{"compound": "Ca3CdZn3", "space_group": "Imm2", "method": "PET-OMAD-S (machine-learned potential)", "cell volume V (Z = 2) [Å³]": 340.6}
{"compound": "TiAgZnSn", "space_group": "P4mm", "method": "LAK", "volume of the unit cell (4 atoms) [Å³]": 76.64}
{"compound": "Br3ReSe", "space_group": "C2/m", "method": "r2SCAN+rVV10", "unit cell volume (Z = 4) [Å³]": 504.2}
{"compound": "BaCoO2", "space_group": "P3121", "method": "DFT (r2SCAN)", "unit cell volume [Å³]": 198.6, "number of atoms in the cell": 12}
{"compound": "AuCo3", "space_group": "Pmmn", "method": "DFT (r2SCAN)", "unit cell volume [Å³]": 100.4, "number of atoms in the cell": 8}
{"compound": "Mg7Ni3Sc2Ti2", "space_group": "P4/mmm", "method": "DFT-PBE", "cell volume [Å³]": 270.6, "number of formula units Z": 1, "volume per atom [Å³]": 19.33}
{"compound": "NbVN2", "space_group": "Pmm2", "method": "WC", "unit-cell volume (Z = 1) [Å³]": 38.39}
{"compound": "beta′-MoO3", "method": "r2SCAN+U", "cell volume V [Å³]": 427.8, "number of formula units Z": 8}
{"compound": "F5HfK", "space_group": "Immm", "method": "DFT (r2SCAN)", "remark": "doubtful: two programs disagree under PBEsol", "unit cell volume [Å³]": 280.2, "number of formula units Z": 2}
{"compound": "Ni9TaY2", "space_group": "P4/mmm", "method": "DFT (r2SCAN)", "unit cell volume (Z = 1) [Å³]": 159.1}
{"compound": "In4GaAlSb6", "space_group": "P3m1", "method": "DFT-PBEsol", "unit-cell volume [Å³]": 392.7, "number of formula units Z": 1}
{"compound": "Ba2O6SnTi", "space_group": "P4/mmm", "method": "SevenNet-l3i5 (machine-learned potential)", "cell volume [Å³]": 138.9, "number of formula units Z": 1}